First-principles data

Compound & Space group & System & Functional & Result & experiment \\
\hline
O10S3Sr & P1 & - & a learned potential, harmonic, on a structure that the potential relaxed and DFT didn't & upper-to-lower edge frequency ratio of the lowest phonon band gap (machine-learning potential, 1 if no gap) 1.1; zero-point energy from a machine-learned potential 98.6 meV/atom; vibrational entropy at 298 K from a machine-learning potential 272 J/(mol K) & - \\
BaC6Ca3LiN3 & R3m & - & PET-MAD, harmonic (on a structure that the potential relaxed and DFT didn't) & upper-to-lower edge frequency ratio of the lowest phonon band gap (machine-learning potential, 1 if no gap) 1.44; zero-point energy from a machine-learned potential 88.1 meV/atom; vibrational entropy at 298 K from a machine-learning potential 277 J/(mol K); harmonic phonon heat capacity at 298 K calculated with a machine-learned potential 251 J/(mol K) & - \\
NaSb & P21/c & element: Na & a learned potential, harmonic, on a structure that the potential relaxed and DFT didn't & upper-to-lower edge frequency ratio of the lowest phonon band gap (machine-learning potential, 1 if no gap) 1; zero-point energy from a machine-learned potential 21.1 meV/atom; vibrational entropy at 298 K from a machine-learning potential 86.6 J/(mol K); average vibrational frequency of Na from a machine-learning potential 132 cm^-1; MLIP-predicted per-axis RMS thermal displacement of Na atoms at 298 K 0.174 Å & standard entropy 99.8 J/(mol K) (298 K) \\
LaSi2Tc4 & Cmmm & - & a learned potential, harmonic, on a structure that the potential relaxed and DFT didn't & upper-to-lower edge frequency ratio of the lowest phonon band gap (machine-learning potential, 1 if no gap) 1.13; zero-point energy from a machine-learned potential 40.9 meV/atom; vibrational entropy at 298 K from a machine-learning potential 189.0 J/(mol K) & - \\